Calculated properties

(20-1)-oriented V5Te8 surface [C2/m], a half-occupied layer of V termination above Te | r²SCAN+rVV10 | local moment on the vanadium atoms nearest the surface: 2.33 μ_B
CsPb(CO3)F (cesium lead carbonate fluoride) [P-6m2], (10-10) slab, Cs termination above 2 O, from the bulk band edges | DFT-HSE06 | conduction band minimum below the vacuum level: -0.6 eV
HfTaS2Se2 [P-3m1] | r²SCAN+rVV10 (remark: without LO-TO splitting) | maximum zone-center phonon frequency (no LO-TO splitting): 338 cm-1
Ta2MoB2 [P4/mbm] | DFT-r2SCAN | plasma energy: 3.24 eV | rms electron group velocity at E_F: 4.81 ×10⁵ m/s | ρ_0 × λ: 24.3 ×10⁻¹⁶ Ω m² | minimum plasma frequency: 2.99 eV | largest principal value of ω_p: 3.68 eV | resistivity–mean free path product along the best axis: 18.2 ×10⁻¹⁶ Ω m²